Simulation summary

Q: What does DFT-PBEsol give for Fe2Si7GeAs3P5 (P1)?
A: The volume of the conventional unit cell is 298.7 Å³, the number of atoms in the cell is 18 and the volume per atom is 16.59 Å³.

Q: What does MS2 give for SiW (Pm-3m)?
A: The volume of the conventional unit cell (Z = 1) is 27.69 Å³.

Task: estimate the r2SCAN+rVV10 result for NbTaW (Imma).
Answer: volume of the conventional unit cell 216.0 Å³ and number of formula units Z 4

Task: estimate the DFT-PBEsol result for AlGaLa2S6 (P4/mmm).
Answer: volume of the conventional unit cell 201.3 Å³, number of atoms in the cell 10 and volume per atom 20.13 Å³